First-principles data

crystal  space group  theory  result
orthorhombic LaCuZn  Pmma  DFT-r2SCAN  E_above_hull 15 meV/atom; E_coh 3.38 eV atom⁻¹; DOS at EF 0.74 per eV per atom; γ_bare 5.28 mJ/(mol K²); density 6.86 g/cc
tetragonal Mg4RhCu  P4/mmm  DFT-r2SCAN  E_above_hull 40 meV/atom; E_coh 2.94 eV atom⁻¹; DOS at EF 0.27 per eV per atom; γ_bare 3.84 mJ/(mol K²); density 4.26 g/cc
orthorhombic BaSr2Cd4  Immm  DFT-r2SCAN  E_above_hull 23 meV/atom; E_coh 1.75 eV atom⁻¹; DOS at EF 0.89 per eV per atom; γ_bare 14.70 mJ/(mol K²); density 5.22 g/cc
triclinic AmSe2At2  P-1  r2SCAN+rVV10  E_above_hull 106 meV/atom; DOS at EF 0.52 per eV per atom; γ_bare 6.20 mJ/(mol K²); density 7.56 g/cc; formation energy E_f calculated with spin–orbit coupling (SOC) -0.833 eV atom⁻¹
orthorhombic Ba3Au3Zn2  Cmcm  DFT-r2SCAN  E_above_hull 26 meV/atom; E_coh 3.03 eV atom⁻¹; DOS at EF 0.67 per eV per atom; γ_bare 12.64 mJ/(mol K²); density 7.95 g/cc; formation energy E_f calculated with spin–orbit coupling (SOC) -0.617 eV atom⁻¹
tetragonal Y2Cu4Ga3Al  P-4m2  DFT-r2SCAN  E_above_hull 7 meV/atom; E_coh 4.08 eV atom⁻¹; DOS at EF 0.45 per eV per atom; γ_bare 10.7 mJ/(mol K²); density 6.59 g/cc
orthorhombic Yb2Au  Pnma  DFT-r2SCAN  E_above_hull 0.0 meV/atom; E_coh 3.21 eV atom⁻¹; DOS at EF 0.99 per eV per atom; γ_bare 7.02 mJ/(mol K²); density 11.34 g/cc; formation energy E_f calculated with spin–orbit coupling (SOC) -0.761 eV atom⁻¹
rhombohedral Y2CoZn16  R3m  DFT-r2SCAN  E_above_hull 26 meV/atom; E_coh 2.17 eV atom⁻¹; DOS at EF 0.33 per eV per atom; γ_bare 14.8 mJ/(mol K²); density 7.32 g/cc
cubic MnNiCuGa  F-43m  DFT-r2SCAN  E_above_hull 93 meV/atom; E_coh 3.85 eV atom⁻¹; DOS at EF 0.37 per eV per atom; γ_bare 3.52 mJ/(mol K²); density 8.29 g/cc
tetragonal Sc3MgPd4  I4/mmm  DFT-r2SCAN  E_above_hull 1 meV/atom; E_coh 4.64 eV atom⁻¹; DOS at EF 0.55 per eV per atom; γ_bare 10.32 mJ/(mol K²); density 6.99 g/cc
tetragonal RhSnRuO6  P4_2nm  DFT-r2SCAN  E_above_hull 73 meV/atom; E_coh 4.85 eV atom⁻¹; DOS at EF 0.25 per eV per atom; γ_bare 5.31 mJ/(mol K²); density 7.00 g/cc; formation energy E_f calculated with spin–orbit coupling (SOC) -1.287 eV atom⁻¹
orthorhombic La3RhBi  Cmcm  r2SCAN+rVV10  E_above_hull 65 meV/atom; E_coh 5.05 eV atom⁻¹; DOS at EF 0.88 per eV per atom; γ_bare 10.35 mJ/(mol K²); density 7.82 g/cc; formation energy E_f calculated with spin–orbit coupling (SOC) -0.828 eV atom⁻¹
MnNi14Al  P4/mmm  DFT-r2SCAN  E_above_hull 23 meV/atom; E_coh 4.63 eV atom⁻¹; DOS at EF 1.13 per eV per atom; γ_bare 42.6 mJ/(mol K²); density 8.67 g/cc
tetragonal Sr5In3  I4/mcm  DFT-r2SCAN  E_above_hull 9 meV/atom; E_coh 2.48 eV atom⁻¹; DOS at EF 0.72 per eV per atom; γ_bare 13.60 mJ/(mol K²); density 4.09 g/cc
hexagonal Hf3Rh2In3  P-62m  DFT-r2SCAN  E_above_hull 0.0 meV/atom; E_coh 5.29 eV atom⁻¹; DOS at EF 0.38 per eV per atom; γ_bare 7.12 mJ/(mol K²); density 11.5 g/cc; formation energy E_f calculated with spin–orbit coupling (SOC) -0.646 eV atom⁻¹
Cs5PtSb2  R-3m  r2SCAN+rVV10  E_above_hull 15 meV/atom; E_coh 2.48 eV atom⁻¹; DOS at EF 0.56 per eV per atom; γ_bare 10.56 mJ/(mol K²); density 5.36 g/cc; formation energy E_f calculated with spin–orbit coupling (SOC) -0.532 eV atom⁻¹
rhombohedral Sc4Rh3Pd  R-3m  DFT-r2SCAN  E_above_hull 16 meV/atom; E_coh 5.58 eV atom⁻¹; DOS at EF 0.56 per eV per atom; γ_bare 10.56 mJ/(mol K²); density 7.32 g/cc
tetragonal LiIrSb  P4/nmm  DFT-r2SCAN  E_above_hull 0.0 meV/atom; E_coh 4.23 eV atom⁻¹; DOS at EF 0.46 per eV per atom; γ_bare 3.24 mJ/(mol K²); density 9.68 g/cc; formation energy E_f calculated with spin–orbit coupling (SOC) -0.461 eV atom⁻¹
Sc5In2Si2  Cmce  DFT-r2SCAN  E_above_hull 53 meV/atom; E_coh 4.46 eV atom⁻¹; DOS at EF 0.84 per eV per atom; γ_bare 17.82 mJ/(mol K²); density 4.43 g/cc
trigonal FeGaRuO6  P-31c  r2SCAN+U  E_above_hull 100 meV/atom; DOS at EF 0.25 per eV per atom; γ_bare 5.22 mJ/(mol K²); density 5.82 g/cc
tetragonal Ti2NiZn  P4/mmm  DFT-r2SCAN  E_above_hull 43 meV/atom; E_coh 4.16 eV atom⁻¹; DOS at EF 0.48 per eV per atom; γ_bare 4.48 mJ/(mol K²); density 6.31 g/cc
tetragonal TaNi12Sn3  P4/mmm  DFT-r2SCAN  E_above_hull 0.0 meV/atom; E_coh 4.79 eV atom⁻¹; DOS at EF 0.22 per eV per atom; γ_bare 8.3 mJ/(mol K²); density 10.39 g/cc; formation energy E_f calculated with spin–orbit coupling (SOC) -0.194 eV atom⁻¹
tetragonal Nb3Ir4Zn  P4/mmm  DFT-r2SCAN  E_above_hull 59 meV/atom; E_coh 6.68 eV atom⁻¹; DOS at EF 0.76 per eV per atom; γ_bare 14.40 mJ/(mol K²); density 15.08 g/cc; formation energy E_f calculated with spin–orbit coupling (SOC) -0.512 eV atom⁻¹
tetragonal Ca2Pt7ZnP3  I-4m2  DFT-r2SCAN  E_above_hull 0.0 meV/atom; E_coh 5.21 eV atom⁻¹; DOS at EF 0.29 per eV per atom; γ_bare 9.0 mJ/(mol K²); density 12.3 g/cc; formation energy E_f calculated with spin–orbit coupling (SOC) -0.904 eV atom⁻¹